DFT results

Calculations on a MgI₂/SnS heterobilayer with r2SCAN+rVV10 with HSE06 band edges yield an electron barrier from SnS into MgI₂ of 0.416 eV.

With r2SCAN+rVV10 with HSE06 band edges, we obtain for an InSe/SnS heterobilayer an electron barrier from SnS into InSe of -1.06 eV.

Calculations on a ZrSe₃/GaSe heterobilayer with r2SCAN+rVV10 with HSE06 band edges yield an electron barrier from GaSe into ZrSe₃ of -1.19 eV.

Calculations on a LaOCl/WSi₂N₄ heterobilayer with r2SCAN+rVV10 with HSE06 band edges yield an electron barrier from WSi₂N₄ into LaOCl of 0.763 eV.

With r2SCAN+rVV10 with HSE06 band edges, we obtain for an YOI/SnSe₂ heterobilayer an electron barrier from SnSe₂ into YOI of 2.63 eV.

Calculations on a MoTeSe/PtSeTe heterobilayer with r2SCAN+rVV10 with HSE06 band edges yield an electron barrier from PtSeTe into MoTeSe of -0.389 eV.

Calculations on a HfSe₃/PtTe₂ heterobilayer with r2SCAN+rVV10 with HSE06 band edges (remark: unreliable, as it has next to no gap) yield an electron barrier from PtTe₂ into HfSe₃ of -0.511 eV.